crystal  symmetry  system  theory  remark  result  experiment
NiMo2O7 (nickel molybdenum oxide)  P-1, triclinic  -  r²SCAN+U+rVV10  -  density 5.01 g/cm³; energy above competing phases 48 meV/atom  -
Y6RuSe5 (yttrium ruthenium selenide)  C2/m, monoclinic  -  HSE06 hybrid DFT  -  density 5.78 g/cm³; energy above competing phases -32 meV/atom  -
amorphous Fe59Co21P20  -  -  r2SCAN meta-GGA  a learned potential made the glass  density 7.355 g/cm³; mean coordination 12.185; mean bond length 2.547 Å; formation energy -0.121 eV/atom  -
Zr4MoC4 (zirconium molybdenum carbide)  I4/m, tetragonal  -  r2SCAN meta-GGA  -  density 6.85 g/cm³; energy above competing phases 126 meV/atom; cohesive energy 7.30 eV/atom; states at Fermi level 0.40 per eV per atom  -
glassy Te50Ge36Si14  -  -  a learned potential  -  density 4.871 g/cm³; number density 31.248 atoms/nm³; mean coordination 3.045  -
ZnMnTe2  P-4m2  -  r²SCAN+rVV10  -  density 5.30 g/cm³; energy above competing phases 21 meV/atom; cohesive energy 3.07 eV/atom  -
SrZrO3  Pnma  -  DFT (PBEsol)  -  density 5.51 g/cm³; energy above competing phases -34 meV/atom  density = 5.48 g/cm³
KLa2Au4 intermetallic  I4/mmm, tetragonal  -  r2SCAN meta-GGA  -  density 9.57 g/cm³; cohesive energy 3.91 eV/atom; states at Fermi level 0.47 per eV per atom  -
CuAl5S8  P-3m1  no spin  r²SCAN+rVV10  -  density 2.81 g/cm³; cohesive energy 4.57 eV/atom  Cu0.5Al2.5S4 (alloy, spinel, Fd-3m): density = 3.06 g/cm³ (X-ray density)
InGa2AlAs4 (indium gallium aluminum arsenide)  P-42m, tetragonal  -  HSE06 hybrid DFT  -  density 4.975 g/cm³; mean distance to the nearest neighbour 2.490 Å; lattice constant a 5.783 Å; lattice constant c 5.798 Å; mean distance from the As site to its 4 nearest neighbours 2.508 Å  -
Ca4Zn2N  I41/amd  -  r2SCAN meta-GGA  -  density 3.07 g/cm³; energy above competing phases 43 meV/atom; cohesive energy 2.78 eV/atom; states at Fermi level 0.46 per eV per atom  -
Ag4Ru6O19 (silver ruthenium oxide)  I23, cubic  -  r2SCAN meta-GGA  -  density 6.01 g/cm³  -